DFT results

formula, space group, system, method, remark, result
LaGeO2(PO4), "P21, No. 4", -, r2SCAN+rVV10, -, total magnetic moment per atom 0.00 μB/atom
Sr3La4O9, "Cc, No. 9", -, r2SCAN meta-GGA, -, calculated energy band gap 4.29 eV
Ca2MgRhO6, "P21/c, No. 14", -, r2SCAN meta-GGA, -, paramagnetic Curie–Weiss temperature -194 K
MgZnNiF6, P-31c, at 300 K, r2SCAN+U, -, "lattice thermal conductivity (κl) along [100] 6.8 W/mK; κL,b 6.8 W/mK; κph ∥ c 6.2 W/mK"
Nb3MoO6, "R3, No. 146", -, GGA-PBEsol, -, DOS near EF (about ±0.2 eV) 0.658 states/eV per atom
ordered In0.8Al0.2N, "R3m, No. 160", -, MACE-MPA-0 (machine-learned potential), -, volume per atom 15.0 Å³ per atom
SnGe2O6, "P42/mnm, No. 136", carriers: electrons, "PBEsol, with HSE06's band energies", -, "percentage of n-type resistivity due to acoustic-phonon scattering, rounded to the nearest 5% 5 %; electron density-of-states effective mass (HSE06) 0.25 m0"
Ba2CuFeO3S, "P4/nmm, No. 129", -, MACE-MPA-0 (machine-learned potential), -, shear modulus (VRH average) 40.85 GPa; VRH-averaged elastic modulus E 105.4 GPa; C11 129.9 GPa; C12 73.16 GPa; C13 55.23 GPa; C33 126.7 GPa
As5Se8, "F-43m, No. 216", -, r2SCAN+rVV10, -, ρ 4.99 g/cm³; ΔE vs. competing phases 92 meV/atom; E_coh 2.88 eV per atom; DOS at the Fermi level 0.28 per eV per atom
Ta2Nb2Tc, "I4/mmm, No. 139", -, r2SCAN meta-GGA, -, DOS(EF) 0.72 per eV per atom
NbW3Mo2, "Imma, No. 74", -, r2SCAN meta-GGA, -, ρ 14.37 g/cm³; ΔE vs. competing phases 9 meV/atom; E_coh 7.00 eV per atom; DOS at the Fermi level 0.40 per eV per atom
Pd2Ni3In2, "C2/m, No. 12", +3% shear strain between [100] and [010], r2SCAN meta-GGA, -, mean NN distance 2.648 Å; smallest first-neighbour distance of indium 2.659 Å; longest In–neighbour distance in the first coordination sphere 2.886 Å
PbSeCl, C2/m, -, r2SCAN+rVV10, -, electron mass 13° off the a-axis 0.37 m0; electron mass 13° off the ab-plane normal 1.7 m0; electron effective mass along the b axis 2.8 m0
YMnFeO4, "P2/m, No. 10", -, r2SCAN meta-GGA, -, volume per atom 12.7 Å³ per atom
Ga in place of Ge or Si at the interface of Si0.75Ge0.25 on Si(110), -, 0.6×10¹⁴ per cm², r2SCAN meta-GGA, the alloy is an ordered stand-in, solute segregation energy ΔE_seg referenced to a bulk-like site in Si -0.12 eV; segregation energy from bulk Si0.75Ge0.25 0.01 eV
Sr2FeRuO6, "Fm-3m, No. 225", -, r2SCAN+U shifted to the HSE06 gap, -, direct absorption coefficient at 589 nm 0.00 per μm; η_max of an ideal 0.5 μm thick solar cell (direct transitions only) 8.3 %
"largely disordered CdTc gate electrode on a-HfSiO4, with 2 O/nm² at the interface", -, -, r2SCAN with HSE06 band edges, a learned potential made the glass; doubtful, EF − Ev at the interface 4.032 eV
Ti3Sn2O10, "Cmm2, No. 35", -, r2SCAN meta-GGA, -, ΔE_hull 36 meV/atom; E_coh 5.97 eV per atom; ρ 5.40 g/cm³; formation enthalpy with spin-orbit coupling -2.704 eV per atom
Ti2V2C3, "C2/m, No. 12", -, r2SCAN meta-GGA, -, Ti 3d projected DOS at the Fermi level (states/eV per Ti atom) 0.42; V 3d projected DOS at the Fermi level (states/eV per V atom) 0.70; C 2p projected DOS at the Fermi level (states/eV per C atom) 0.060
InVF6, Fm-3m, -, r2SCAN+U, -, ΔE_hull 24 meV/atom; ρ 3.61 g/cm³
CsSb2F7, "C2/c, No. 15", p-type carriers, r2SCAN with spin–orbit coupling, -, thermopower at room temperature for a doping level of 1e+18 cm⁻³ 628 μV K⁻¹; thermopower at room temperature for a doping level of 1e+19 cm⁻³ 430 μV K⁻¹; thermopower at room temperature for a doping level of 1e+20 cm⁻³ 236 μV K⁻¹; thermopower at room temperature for a doping level of 1e+21 cm⁻³ 67 μV K⁻¹
AgPb2Br5, "C2/c, No. 15", -, r2SCAN and r2SCAN+rVV10, -, electronic dielectric constant 5.63; ε_ionic 34.6; n 2.37; birefringence magnitude 0.095; below-gap reflectance 0.166; electronic polarizability αe 33.5 Å³ per formula unit
CaMg2Cu2Ge2, "R-3m, No. 166", -, r2SCAN meta-GGA, -, principal EFG component Vzz at the Ge site 3.57 ×10²¹ V/m²; Ge quadrupolar asymmetry parameter ηQ 0.00; magnitude of the Ge quadrupole coupling constant 16.9 MHz; highest-frequency Ge NQR line 2.82 MHz
Ti2CuGa, "P4/mmm, No. 123", -, r2SCAN meta-GGA, -, position of the reflectivity dip 550 nm; reflectance R(λ_dip) 47 %